{"compound": "Sc5MnCu4", "space_group": "P4/mmm", "method": "r2SCAN", "remark": "other calculations of this phase find no net moment", "magnetic moment [μB/formula unit]": 3.01}
{"compound": "ZnNiS2", "space_group": "Pc", "method": "r²SCAN+rVV10", "magnetic moment [μB/formula unit]": 0.00}
{"compound": "sodium manganese dioxide", "space_group": "Cmcm", "method": "r²SCAN+U+rVV10", "magnetic moment [μB/formula unit]": 0.00}
{"compound": "NdTa3O9", "space_group": "P2_1/m", "method": "HSE06", "remark": "4f moments left out", "magnetic moment [μB/formula unit]": 0.00}
{"compound": "MnGa", "space_group": "Pm-3m", "method": "r2SCAN", "remark": "another spin order may be lower", "magnetic moment [μB/formula unit]": 3.48}
{"compound": "PaRh3Be", "space_group": "Pm-3m", "method": "r2SCAN", "magnetic moment [μB/formula unit]": 0.00}
{"compound": "La2Th3CN4", "space_group": "R-3m", "method": "r2SCAN", "magnetic moment [μB/formula unit]": 0.00}
{"compound": "ThCr2Si2-type TbFe2Ge2", "space_group": "I4/mmm", "method": "r²SCAN+SOC", "magnetic moment [μB/formula unit]": 10.63}